Simulation summary

Formula & Symmetry & Case & Theory & Remark & Result & lab value \\
\hline
F$_{5}$KLuNa & C222$_{1}$ & - & HSE06 & - & computed electronic band gap 8.99 eV & - \\
NiIrCl6 & C2 & -3% uniaxial strain along [100] & LDA & - & average volume per atom 18.7 Å³/atom & - \\
CdCl$_{8}$Zn$_{3}$ & R$\bar{3}$m & 2D sheet, 2 layers & PET-OMat-S+D3(BJ) (machine-learned potential) & - & cleaving energy 0.21 J m⁻² & - \\
Cr$_{3}$Ir & P6$_{3}$/mmc & no spin & r²SCAN & - & computed electronic band gap 0.00 eV & Cr3Ir (Pm-3n): band gap = 0 eV (a metal, no gap) \\
Ba$_{2}$BiO$_{6}$Ru & R$\bar{3}$ & - & r²SCAN & - & mass per unit volume 7.42 g/cm3; E$_{hull}$ (compound itself excluded from the hull) -12 meV per atom; cohesive energy (E$_{coh}$) 5.02 eV per atom & - \\
Se$_{4}$TeZn$_{5}$ & I$\bar{4}$m2 & - & HSE06 & - & computed direct band gap 2.13 eV & - \\
In$_{2}$Ni$_{3}$S$_{2}$ & R$\bar{3}$m & - & PBEsol & - & N(E) within ~0.2 eV of E$_{F}$ 0.463 states/eV per atom & - \\
Na2AlBS4 & I-4 & - & r²SCAN & - & average volume per atom 19.5 Å³/atom & - \\
Ti & P6/mmm & - & PW91 & - & N(E) within ~0.2 eV of E$_{F}$ 0.964 states/eV per atom; mean carrier speed at the Fermi energy 2.333 10⁵ m/s & - \\
BaTaS3 & P63/mmc & - & r²SCAN & - & E$_{f}$ -1.75 eV per atom & - \\
Sn4As3 & R-3m & (10-11) surface, 3.5 Å film & PBEsol & - & work function φ 4.41 eV & - \\
LiMgIn & P63/mmc & - & PBEsol & - & net magnetization 0.00 μB per atom & - \\
O$_{6}$Ra$_{2}$WZn & P6$_{3}$mc & - & HSE06 & - & computed direct band gap 4.78 eV & - \\
YIr2B2 & Fddd & no spin & r²SCAN & - & mass per unit volume 11.29 g/cm3; cohesive energy (E$_{coh}$) 6.99 eV per atom; D(E$_{F}$) 0.42 per eV per atom & - \\
C$_{4}$NiSc$_{3}$ & Immm & - & r2SCAN+rVV10 & - & net magnetization 0.00 μB per atom & - \\
AlGaN$_{2}$ & P$\bar{4}$m2 & (100) surface, 11.0 Å film & SevenNet-0 (machine-learned potential) & - & surface energy per unit area 1.92 J m⁻² & - \\
hexagonal nickel monoantimonide & - & at 15 GPa & PBE & doubtful & mean carrier speed at the Fermi energy 7.039 10⁵ m/s & - \\
Ac$_{2}$MnO$_{6}$Pb & Fm$\bar{3}$m & - & r2SCAN+U & - & E$_{f}$ -2.53 eV per atom & - \\
Ca$_{3}$Sb$_{2}$ (tricalcium diantimonide) & P$\bar{3}$m1 & - & PBEsol & - & directionally averaged hole effective mass (harmonic mean) 0.263 mₑ; G$_{VRH}$ 16.59 GPa; Young's modulus E in the Hill approximation 43.15 GPa; elastic stiffness constant C$_{11}$ 65.61 GPa; elastic stiffness constant C$_{12}$ 30.04 GPa & - \\
HfIrGe & P-62m & - & PBEsol & - & mass per unit volume 15.20 g/cm3; D(E$_{F}$) 0.62 per eV per atom & - \\
rock-salt potassium fluoride & - & - & r2SCAN+rVV10 & doubtful & directionally averaged hole effective mass (harmonic mean) 2.784 mₑ & - \\
Al$_{8}$Ni$_{4}$Y & I4/mmm & - & PBE & - & net magnetization 0.00 μB per atom & - \\
Ag$_{3}$PS$_{4}$ (silver orthothiophosphate) & I$\bar{4}$2m & - & r²SCAN & - & mass per unit volume 4.62 g/cm3; E$_{hull}$ (compound itself excluded from the hull) 14 meV per atom; cohesive energy (E$_{coh}$) 3.23 eV per atom & - \\
K$_{2}$S$_{3}$Ti & Cmcm & - & HSE06 & - & computed electronic band gap 2.05 eV & - \\
AsNZr$_{2}$ & P6$_{3}$/mmc & - & r²SCAN & - & resistivity ρ at 300 K 22.3 μΩ-cm & - \\
CrCuO$_{3}$ & Pnma & - & r2SCAN+U & - & mass per unit volume 5.88 g/cm3; D(E$_{F}$) 0.494 per eV per atom & - \\
zinc-blende aluminum monophosphide & F$\bar{4}$3m & - & PET-OMAD-S (machine-learned potential) & - & Tr(κ$_{L}$)/3 at 300 K 85.78 W/m·K; average κ$_{L}$ at 300 K (isotopically pure) 85.78 W/m·K & thermal conductivity = 90 W/(m K) (zincblende, 298 K) \\
LiTl2FeCl6 & P21/c & - & r2SCAN+U+rVV10 & - & mass per unit volume 4.87 g/cm3 & - \\
GeSnTe$_{2}$ & P2$_{1}$/m & - & HSE06 & - & computed electronic band gap 0.51 eV & - \\
Mo$_{2}$NbW & Fm$\bar{3}$m & - & r²SCAN & - & lowest Γ-point phonon frequency excluding acoustic modes (imaginary reported as negative) 186.4 cm-1 & - \\
BeF$_{3}$Tl & P2$_{1}$/m & - & r2SCAN+rVV10 & - & mass per unit volume 5.88 g/cm3; E$_{hull}$ (compound itself excluded from the hull) 23 meV per atom; cohesive energy (E$_{coh}$) 4.68 eV per atom & - \\
PtThF6 & I41/a & - & r2SCAN+rVV10 & - & E$_{f}$ -3.06 eV per atom & - \\